Q: What does PBEsol give for AtBe₂P (I4̄2d)?
A: The conventional cell volume (16 atoms) is 324.2 Å³ and the volume per atom is 20.26 Å³.

Q: What does PBE give for Ba₃FeO₅ (I4/mcm)?
A: The volume of the unit cell (Z = 4) is 633.2 Å³ and the volume per atom is 17.59 Å³.

Task: estimate the r²SCAN+rVV10 result for Br₆Cs₄Mg (R3̄c).
Answer: volume of the conventional unit cell (hexagonal axes, 66 atoms) 2599 Å³ and volume per atom 39.38 Å³

Q: What does SevenNet-l3i5 (machine-learned potential) give for CoFeNi₂ (R3̄m)?
A: The conventional cell volume (hexagonal axes) is 130.9 Å³ and the number of formula units Z is 3.